DFT results

Task: estimate the a hydrogen-like model (on r²SCAN's band mass) result for Ag in an interstitial position (Ag_i) in NdTm3S6 in P21/m (remark: a hydrogen-like estimate; 4f levels left out).
Answer: defect's donor level, below the conduction-band bottom 0.04 eV and defect's deepest level, from the nearer band edge 0.04 eV

Task: estimate the r²SCAN, against HSE06's band edges result for Cl in an interstitial position (Cl_i) in TaNbO5 in Pnma.
Answer: defect's donor level, below the conduction-band bottom 2.38 eV, defect's deepest level, from the nearer band edge 1.56 eV and defect's acceptor level, above the valence-band top 1.56 eV